Computed values

Compound & Space group & Case & Theory & Result \\
\hline
Tl$_{2}$BiSbS$_{4}$ & Imma, orthorhombic & - & r2SCAN+rVV10 & partial DOS of S 3p states at E$_{F}$ per eV and S atom 0.005 \\
CaHfGe2 & Pmmn & - & DFT (r2SCAN) & total magnetic moment per atom 0.00 μB per atom \\
CaCu$_{2}$Al$_{3}$ & Cmcm, orthorhombic & - & DFT (r2SCAN) & elastic constant C$_{11}$ 95.0 GPa; elastic constant C$_{12}$ 61.2 GPa; elastic constant C$_{13}$ 37.8 GPa; elastic constant C$_{22}$ 139 GPa; elastic constant C$_{23}$ 57.2 GPa; elastic constant C$_{33}$ 188 GPa \\
Zr$_{2}$Pt$_{2}$GeC & R3m, rhombohedral & - & DFT (r2SCAN) & ΔE$_{f}$ -0.35 eV/atom \\
RbSO₂Br & Pmmn & - & r2SCAN+rVV10 & pressure derivative of the band gap -45.2 meV/GPa; calculated derivative of the band gap with respect to ln V 0.71 eV; calculated direct band gap deformation potential ∂E$_{g}$,dir/∂ln V 0.70 eV; incompressibility K 15.7 GPa \\
(010)-oriented Pb$_{3}$CdSnTe$_{5}$ surface & Cm, monoclinic & 6.7 Å thick & HISS & surface electron affinity 4.20 eV \\
C$_{12}$H$_{10}$F$_{3}$N$_{3}$O & P$\bar{1}$, triclinic & - & r2SCAN+rVV10 & C 2p orbital occupancy per atom 2.6; mean energy of the filled carbon 2p states measured from the valence band edge -4.98 eV; H 1s orbital occupancy per atom 0.7; mean energy of the filled hydrogen 1s states measured from the valence band edge -5.54 eV; O 2p orbital occupancy per atom 4.7; mean energy of the filled oxygen 2p states measured from the valence band edge -2.78 eV \\
Zr$_{4}$AlPN$_{2}$ & P$\bar{6}$m2, hexagonal & - & DFT (r2SCAN) & mean atomic volume 15.8 A^3/atom \\